| crystal | symmetry | system | functional | remark | result | measured |
|---|---|---|---|---|---|---|
| rock-salt HfC | - | - | PBE+SOC | - | volume 12.5 Å³/atom | - |
| U₄Ir₇Si₆ | No. 229 | - | r2SCAN meta-GGA | - | net magnetic moment 0.00 μB/atom | - |
| Zr₃TcH₈ | No. 221 | - | PBEsol with the coupling to phonons | - | Sommerfeld coefficient γ 13.56 mJ/(mol K²) | - |
| SnH₄ | No. 88 | - | HSE06 hybrid DFT | - | calculated least direct gap 6.60 eV | - |
| Cs2NaGaI6 | Fm-3m | - | r2SCAN+rVV10 | - | formation energy -1.19 eV/atom | - |
| Ta₂RuCu | No. 139 | - | r2SCAN meta-GGA | - | volume 15.2 Å³/atom | - |
| alpha-Sn | Fd-3m | -1.5% biaxial strain in the (001) plane | MACE-MPA-0 (machine-learned potential) | - | lowest optical phonon at the zone centre (negative if imaginary) 156.8 cm⁻¹ | - |
| GeSbTe | No. 156 | - | r2SCAN+D4 | - | formation energy -0.02 eV/atom | - |
| KLiTe | No. 129 | - | DD-r2SCANH with spin-orbit coupling | - | calculated band gap 3.97 eV | - |
| SnS, doped with 10^19 cm⁻³ Li, grown at 450 °C with anion share 1 and 10^−2.5 bar of hydrogen, annealed at 275 °C | - | - | VASP (PBEsol with hybrid band edges) | hydrogen from H2 or its compound with the anion, whichever gives it the lower chemical potential; in holes, at the solubility limit | log10 of the doping limit per cm³ 19.88 | - |
| FeSiO3 | C2/c | - | r2SCAN+U | - | density 4.06 g/cm³ | FeSiO3 (orthoferrosilite, orthorhombic, Pbca): density 3.88 g/cm³ |
| RbMn₂AlO₆ | No. 63 | - | r2SCAN+rVV10 | the magnetic order is undecided | net magnetic moment 0.60 μB/atom | - |
| elpasolite Cs₂KGaF₆ | - | - | HSE06 hybrid DFT | - | calculated least direct gap 8.69 eV | - |
| ordered Hf₀.₅Ti₀.₅O₂ | No. 13 | - | r2SCAN meta-GGA | - | density 7.26 g/cm³; energy above competing phases 19 meV/atom; cohesive energy 7.28 eV/atom | Hf0.5Ti0.5O2 (Pbcn): density 7.21 g/cm³ |
| In₂AlP₂Sb | No. 119 | - | revTPSS | - | calculated smallest direct gap 0.513 eV | - |
| NaSbO₂ | No. 9 | - | r2SCAN meta-GGA | - | volume 15.7 Å³/atom | - |
| Mn₃Br₄Cl₄ | No. 12 | - | r2SCAN+rVV10 | - | density 3.74 g/cm³; energy above competing phases 22 meV/atom; cohesive energy 3.19 eV/atom; states at Fermi level 0.17 per eV per atom | - |
| LiLa₂Pt₃ | No. 166 | - | DFT (PBE) | - | net magnetic moment 0.00 μB/atom | - |
| (HF)₃(NF₃) | No. 148 | - | r2SCAN+D4 | - | density 1.86 g/cm³; energy above competing phases 16 meV/atom | - |
| NbSiC2 | P63mc | - | DFT (PBEsol) | - | lowest optical phonon at the zone centre (negative if imaginary) 66.80 cm⁻¹ | - |
| LiBa₂Cd | No. 225 | - | DFT-LDA | - | density 4.68 g/cm³; states at Fermi level 1.03 per eV per atom | - |
| ordered LiMg₀.₇₅Zn₀.₂₅As | No. 215 | - | DFT (PBEsol) | - | formation energy -0.67 eV/atom | - |
| HfSe2 | - | sheet, two layers, turned 180°, Se over a deeper Se | r2SCAN meta-GGA | - | calculated band gap 0.75 eV | - |
| AgCuAl | No. 156 | - | DFT (PBEsol) | - | density 7.554 g/cm³; mean distance to the nearest neighbour 2.597 Å; lattice constant a 2.806 Å; lattice constant c 6.395 Å; mean distance from the Ag site to its 12 nearest neighbours 2.778 Å | - |